DFT results

According to PET-MAD-S 1.6 (machine-learned potential), Cu₂ZnI₄ in I-42m has a cell volume V of 434.0 Å³ and a number of atoms in the cell of 14.